First-principles data

Beryllium-site lithium in BeTe₂Zn (Pmn2₁) was studied in r²SCAN+rVV10 with HSE06 band edges, where its (-/0) defect level above the top of the valence band equals 0.06 eV and its (-/0) defect level below the bottom of the conduction band equals 2.51 eV.
The oxygen self-interstitial in BNa₂O₃Rb (Pmmn) was studied in DD-RSH-CAM (remark: further charges may be stable), where its (-/0) defect level above the top of the valence band equals 4.42 eV, its (-/0) defect level below the bottom of the conduction band equals 3.19 eV, its (2-/-) defect level above the top of the valence band equals 5.40 eV and its (2-/-) defect level below the bottom of the conduction band equals 2.21 eV.
Within r²SCAN with HSE06 band edges, oxygen-site nitrogen in CaNb₂O₄ (Pbcm) (8e Wyckoff site, (x, y, z) = (0.01, 0.14, 0.5)) is found to have a (-/0) defect level above the top of the valence band of 0.07 eV and a (-/0) defect level below the bottom of the conduction band of 2.02 eV.
Se vacancy in BaB2Se6 (Cmce) (site 16g at 0.21 0.19 0.59) was studied in r²SCAN with HSE06 band edges (remark: further charges may be stable), where its (0/+) defect level above the top of the valence band equals 0.29 eV and its (0/+) defect level below the bottom of the conduction band equals 2.42 eV.
Interstitial hydrogen in lanthanum aluminate (Cmcm) was studied in HSE06, where its (-/+) defect level above the top of the valence band equals 4.10 eV and its (-/+) defect level below the bottom of the conduction band equals 1.98 eV.
Sn on In's site in InTa(PO4)2(SO4) (Cc) was studied in HSE06, where its (0/+) defect level above the top of the valence band equals 4.19 eV, its (0/+) defect level below the bottom of the conduction band equals 0.85 eV, its (-/0) defect level above the top of the valence band equals 4.32 eV and its (-/0) defect level below the bottom of the conduction band equals 0.73 eV.
Within HSE06, Al on Hf's site next to Sr on Hf's site in monoclinic HfO2 (P21/c) (remark: the host may rearrange around Al_Hf–Sr_Hf(-1)) is found to have a (3-/-) defect level above the top of the valence band of 2.00 eV and a (3-/-) defect level below the bottom of the conduction band of 3.68 eV.
Within r²SCAN+rVV10 with HSE06 band edges, interstitial hydrogen in O₂₁S₆Sb₂ (P1̄) is found to have a (-/+) defect level above the top of the valence band of 2.79 eV and a (-/+) defect level below the bottom of the conduction band of 3.19 eV.
Within HSE06, Pr on Sr's site in SrZrO3 (Pnma) (remark: further charges may be stable; 4f levels left out) is found to have a (0/+) defect level above the top of the valence band of 5.31 eV and a (0/+) defect level below the bottom of the conduction band of 0.00 eV.
Arsenic-site germanium in As₂IrRhTi₂ (Pm) (at (0.62, 0.5, 0.38) on the 1b Wyckoff position) was studied in r²SCAN with HSE06 band edges, where its (-/0) defect level above the top of the valence band equals 0.02 eV and its (-/0) defect level below the bottom of the conduction band equals 1.71 eV.
Within r²SCAN with HSE06 band edges, S vacancy in Ag2BeSiS4 (I-4) (remark: further charges may be stable) is found to have a (0/2+) defect level above the top of the valence band of 0.74 eV, a (0/2+) defect level below the bottom of the conduction band of 2.64 eV, a (-/0) defect level above the top of the valence band of 2.81 eV, a (-/0) defect level below the bottom of the conduction band of 0.57 eV, a (2-/-) defect level above the top of the valence band of 3.07 eV and a (2-/-) defect level below the bottom of the conduction band of 0.31 eV.
Within r²SCAN with HSE06 band edges, interstitial Mo in MoTeO6 (R-3) (remark: further charges may be stable) is found to have a (2+/4+) defect level above the top of the valence band of 2.67 eV and a (2+/4+) defect level below the bottom of the conduction band of 0.21 eV.
A zinc vacancy defect in CdO₄Zn₃ (Pmn2₁) (at (0.25, 0.34, 0.5) on the 4b Wyckoff position) was studied in HSE06, where its (-/2+) defect level above the top of the valence band equals 0.65 eV, its (-/2+) defect level below the bottom of the conduction band equals 1.33 eV, its (2-/-) defect level above the top of the valence band equals 1.09 eV and its (2-/-) defect level below the bottom of the conduction band equals 0.90 eV.
Within DD-RSH-CAM, oxygen-site nitrogen in LiO₂Rb₅Te (P4/mmm) is found to have a (0/+) defect level above the top of the valence band of 2.27 eV and a (0/+) defect level below the bottom of the conduction band of 1.33 eV.
Gallium-site carbon adjacent to gallium-site germanium in wurtzite gallium nitride was studied in HSE06, where its (+/2+) defect level above the top of the valence band equals 2.59 eV and its (+/2+) defect level below the bottom of the conduction band equals 0.61 eV.
Within HSE06, interstitial hydrogen in GaO₆Sc₃ (R3̄) is found to have a (-/+) defect level above the top of the valence band of 4.16 eV and a (-/+) defect level below the bottom of the conduction band of 2.10 eV.
A zinc vacancy defect in S₄SeZn₅ (I4̄m2) (4e Wyckoff site, (x, y, z) = (0, 0, 0.2)) was studied in HSE06 (remark: further charges may be stable), where its (0/2+) defect level above the top of the valence band equals 0.38 eV, its (0/2+) defect level below the bottom of the conduction band equals 2.67 eV, its (-/0) defect level above the top of the valence band equals 0.93 eV, its (-/0) defect level below the bottom of the conduction band equals 2.11 eV, its (2-/-) defect level above the top of the valence band equals 1.08 eV and its (2-/-) defect level below the bottom of the conduction band equals 1.96 eV.
Within r²SCAN with HSE06 band edges, selenium-site fluorine in scandium(III) selenide (C2/m) (atomic position 4i: 0.26, 0, 0.75) is found to have a (0/+) defect level above the top of the valence band of 1.39 eV and a (0/+) defect level below the bottom of the conduction band of 0.01 eV.
Within r²SCAN with HSE06 band edges, Mg on Cu's site in Na2Cu4S3 (C2/m) (site 4i at 0.48 0 0.62) (remark: further charges may be stable) is found to have a (-/+) defect level above the top of the valence band of 0.74 eV and a (-/+) defect level below the bottom of the conduction band of 0.04 eV.
Oxygen-site chlorine in scheelite lanthanum niobate was studied in r²SCAN with HSE06 band edges (remark: further charges may be stable), where its (0/+) defect level above the top of the valence band equals 4.10 eV.
Interstitial Mo in Lu2Mo3O12 (Pbcn) was studied in r²SCAN with HSE06 band edges, where its (+/2+) defect level above the top of the valence band equals 3.59 eV, its (+/2+) defect level below the bottom of the conduction band equals 1.89 eV, its (0/+) defect level above the top of the valence band equals 4.76 eV and its (0/+) defect level below the bottom of the conduction band equals 0.72 eV.
Within HSE06, the tin self-interstitial in orthorhombic tin selenide (Pnma) (remark: further charges may be stable) is found to have a (0/2+) defect level above the top of the valence band of 0.80 eV and a (0/2+) defect level below the bottom of the conduction band of 0.24 eV.
An oxygen vacancy defect in Mg₃O₄Zn (P4̄3m) was studied in r²SCAN with HSE06 band edges (remark: further charges may be stable), where its (+/2+) defect level above the top of the valence band equals 2.06 eV, its (+/2+) defect level below the bottom of the conduction band equals 2.39 eV, its (0/+) defect level above the top of the valence band equals 2.71 eV and its (0/+) defect level below the bottom of the conduction band equals 1.74 eV.
Within r²SCAN+rVV10 with HSE06 band edges, Cd vacancy in CdZnTe2 (R3m) (remark: further charges may be stable) is found to have a (2-/0) defect level above the top of the valence band of 0.28 eV and a (2-/0) defect level below the bottom of the conduction band of 1.41 eV.